DFT results

Ca3Y2TaN6 (C2/m) | r²SCAN | V_zz(Y): 4.34 ×10²¹ V/m² | Y quadrupolar asymmetry parameter η_Q: 0.13 | V_zz(Ta): -2.69 ×10²¹ V/m² | Ta quadrupolar asymmetry parameter η_Q: 0.10 | unsigned quadrupole coupling constant (QCC) of Ta: 206 MHz | position of the highest-frequency peak in the tantalum NQR spectrum: 44.2 MHz
Sc4Au3In (R-3m) | r²SCAN (remark: metallic, and in good metals electrons carry most of the heat) | B/G: 2.95 | longitudinal wave speed c_L: 4.04 km/s | transverse elastic wave velocity v_t: 1.95 km/s | average sound velocity: 2.20 km/s | θ_D: 241 K | lower limit of lattice thermal conductivity: 0.60 W m-1 K-1
TaVPt6 intermetallic (Cmmm), biaxially strained by +0.8% in the (001) plane | PBEsol+DMFT | largest local d moment surviving at long times in the paramagnet: 0.738 Bohr magnetons | maximum instantaneous local moment of a d shell: 2.016 Bohr magnetons | quasiparticle mass enhancement factor m*/m_b: 1.362
SrCa2(PO4)2 (R-3m) | r²SCAN (remark: has imaginary modes) | wavenumber of the most imaginary phonon mode: -113 cm-1 | ω_max: 1149 cm-1 | maximum longitudinal phonon frequency at the Gamma point: 1149 cm-1
barium phosphide Ba3P14 (P21/c), T = 600 K | r²SCAN | phonon thermal conductivity (κ_ph): 0.46 W m-1 K-1 | isotope-pure lattice thermal conductivity (LTC): 0.46 W m-1 K-1 | κ_L at 100 nm grain size: 0.43 W m-1 K-1 | thermal diffusivity α (lattice only): 0.30 mm²/s | constant-volume volumetric heat capacity ρc_v: 1.54 MJ/(m³ K) | heat-capacity-weighted relative anharmonic linewidth (% of phonon frequency): 7.8
La2O2Se (lanthanum oxyselenide) (P-3m1), nitrogen at the selenium position | r²SCAN with HSE06 band edges | 0–0 transition energy for electron capture starting from charge state 0: 2.33 eV | E_rel (e⁻ capture at q = 0): 0.86 eV | average phonon energy ⟨ħω⟩ for electron trapping at a defect of charge 0: 32 meV | lower-bound Huang-Rhys factor for capture of an electron by the defect with charge 0: 26.8 | classical electron capture barrier for charge state 0: 0.63 eV | emission peak energy for radiative electron capture in charge state 0: 1.47 eV
hafnium nickel rhodium boride Hf2Ni2Rh4B (I4/mmm), (213) surface | r²SCAN | surface energy γ: 2.7 J/m2
Al7P3As2Sb2 (R3m) | AK13 | electron band mass: 0.48 m_0
HfS2 (hafnium disulfide) (P21/m), T = 600 K | r²SCAN | frequency below which phonons contribute 50% of κ_L: 58 cm-1 | frequency below which phonons contribute 90% of κ_L: 119 cm-1
Cd3GeN (Pm-3m) | LDA | density of states within about 0.2 eV of the Fermi energy: 0.441 states/eV per atom
Ni4PtZn intermetallic (Cmmm) | r²SCAN | Ni-projected spin moment magnitude from a calculation with spin-orbit coupling: 0.71 Bohr magnetons | spin contribution to the total magnetic moment with SOC: 2.63 μB per formula unit
Li3PaZr2S6 (C2/m) | r²SCAN | density of states at the Fermi level with spin-orbit coupling: 0.35 per eV per atom